Calculated properties

[DFT (r2SCAN)] CsHgAs (space group Cmcm, no. 63) (remark: without LO-TO splitting): highest zone-center phonon = 228 cm-1
[r2SCAN+rVV10] MoO2Cl2·H2O (space group Pmn21): density = 3.00 g/cm³, energy above competing phases = -4 meV/atom, cohesive energy = 4.18 eV/atom